First-principles data

* PdPt2 in Immm: GGA-PBEsol cell volume V (6 atoms) 88.92 Å³, volume per atom 14.82 Å³
* Ba2Li2S5Zr in C2/m: r²SCAN+D3(BJ) cell volume V (20 atoms) 458.9 Å³
* MoW5 in Cmmm: PW91 cell volume V 194.2 Å³, number of formula units Z 2
* LaNiAl3 in I-4m2: HSE06 cell volume V 194.4 Å³, number of atoms in the cell 10